Ca2P4PaSc (space group No. 10) / r2SCAN shifted to the HSE06 gap / refractive index extrapolated to infinite wavelength: 3.51 / electronic part of the relative permittivity (εel): 12.3 / 589 nm refractive index: 3.80 / Δn(λ → ∞): 0.309 / birefringence at a wavelength of 589 nm: 0.498 / absorption threshold for vertical transitions at α = 1 μm⁻¹: 0.98 eV